DFT results

When ZrCrSb [Pnma] is calculated with hybrid DFT (HSE06), the conventional cell volume is 241.4 Å³ and the number of formula units Z is 4.

We ran DFT (r2SCAN) on ZrNbAl [Pmmm] and found that its conventional cell volume is 1239 Å³ and its number of formula units Z is 22.

We ran DFT (PBEsol) on Cu (copper) and found that its conventional cell volume (4 atoms) is 45.26 Å³ and its volume per atom is 11.32 Å³.

We ran DFT (PBE) on the Li-Nb-Rh compound LiNbRh$_{2}$ [Fm$\bar{3}$m, cubic] and found that its conventional cell volume is 230.6 Å³, its number of atoms in the cell is 16 and its volume per atom is 14.41 Å³.

When Rb$_{3}$Bi$_{2}$Br$_{9}$ (rubidium bismuth bromide) [P321, trigonal] is calculated with r²SCAN+rVV10, the conventional cell volume (14 atoms) is 519.1 Å³.

When Y$_{4}$O (yttrium oxide) [Pm$\bar{3}$m, cubic] is calculated with DFT (LDA), the conventional cell volume (5 atoms) is 111.5 Å³.

We ran r²SCAN+rVV10 on Bi$_{2}$NiSiS$_{6}$ [P1, triclinic] and found that its conventional cell volume is 1865 Å³, its number of formula units Z is 8 and its volume per atom is 23.31 Å³.

When GdMnB$_{2}$ (gadolinium manganese boride) [Pnma, orthorhombic] is calculated with DFT (r2SCAN), the conventional cell volume is 201.0 Å³ and the number of formula units Z is 4.

When Na$_{2}$H$_{2}$S$_{3}$O$_{10}$F$_{2}$ [P2$_{1}$2$_{1}$2, orthorhombic] is calculated with r²SCAN+rVV10, the conventional cell volume (38 atoms) is 506.5 Å³.

We ran DFT (PBEsol) on RbKCuBr4 [I-4m2] and found that its conventional cell volume is 511.2 Å³ and its number of formula units Z is 2.

We ran HSE06+D3 on CO$_{2}$ (carbon dioxide) [Pnma, orthorhombic] (remark: doubtful: two programs disagree under rVV10) and found that its conventional cell volume (Z = 4) is 183.7 Å³ and its volume per atom is 15.31 Å³.

We ran r²SCAN+rVV10 on Nb$_{3}$MoN$_{3}$ (niobium molybdenum nitride) [Immm, orthorhombic] and found that its conventional cell volume (14 atoms) is 161.6 Å³.

When ZnO [F-43m] is calculated with PET-MAD-S 1.6 (machine-learned potential), the conventional cell volume (Z = 4) is 94.31 Å³ and the volume per atom is 11.79 Å³.

When LuYO2Cl2 [P4mm] is calculated with DFT (r2SCAN), the conventional cell volume (6 atoms) is 99.24 Å³ and the volume per atom is 16.54 Å³.

When MnCoS2 [R-3m] is calculated with DFT (PBEsol), the conventional cell volume (hexagonal axes, 12 atoms) is 161.8 Å³ and the volume per atom is 13.49 Å³.

When L12 Zr$_{3}$Al is calculated with DFT (r2SCAN), the conventional cell volume (Z = 1) is 83.84 Å³.

When SrMg$_{3}$Ge$_{8}$O$_{20}$ [Pm, monoclinic] is calculated with DFT (PBEsol), the conventional cell volume is 336.0 Å³ and the number of formula units Z is 1.

We ran DFT (r2SCAN) on Y$_{3}$Mg$_{3}$CuZnGa [P$\bar{6}$, hexagonal] and found that its conventional cell volume (Z = 1) is 199.4 Å³ and its volume per atom is 22.16 Å³.

We ran DFT (r2SCAN) on SrPtGe [P213] and found that its conventional cell volume is 291.0 Å³ and its number of formula units Z is 4.

When Ta3NbC2 [Cm] is calculated with DFT (PBEsol), the conventional cell volume is 164.0 Å³ and the number of formula units Z is 2.

We ran r²SCAN+U+rVV10 on LiTiCl$_{3}$ (lithium titanium chloride) [F222, orthorhombic] and found that its conventional cell volume (Z = 16) is 1631 Å³.

We ran DFT (r2SCAN) on the Ca-Au-Ga compound CaAuGa$_{3}$ [I4mm, tetragonal] and found that its conventional cell volume is 197.8 Å³ and its number of formula units Z is 2.

When In$_{2}$S (diindium sulfide) [P2$_{1}$/m, monoclinic] is calculated with DFT (PBEsol), the conventional cell volume is 143.3 Å³ and the number of atoms in the cell is 6.

When Li2BaTe2 [P-3m1] is calculated with HSEsol, the conventional cell volume is 151.8 Å³ and the number of formula units Z is 1.